- C7H6Br2N4Zn in P21/c: r²SCAN+rVV10 m_h* along c 1.3 m0
- RbNaYCl5 in C2/c: r²SCAN+rVV10 hole mass 2° off [10−1] 3.7 m0, hole effective mass along b 6.6 m0, hole mass 7° off [101] 23 m0
- Na6U2Mo4O21 in P-1: r2SCAN m_h* (∥ a) 5.0 m0
- Mg3Al2N4 in C2/c: r2SCAN m_h at 18° to the (100) plane normal 0.73 m0, hole effective mass along b 3.8 m0, hole band mass in a direction inclined at 18° to [001] 5.2 m0
- Na2MnCl4 in Pbam: r²SCAN+U m_h* (∥ a) 8.4 m0, m_h* along c 12 m0, hole effective mass along b 28 m0
- BaSnS2 in Pnma: r²SCAN+rVV10 m_h* along c 0.51 m0, hole effective mass along b 0.91 m0, m_h* (∥ a) 2.4 m0
- LiRuF4 in P21/c: r2SCAN m_h* along c 11 m0, hole effective mass along b 12 m0
- Cs2AsOF5 in I4mm: r2SCAN m_h* (ab plane) 3.1 m0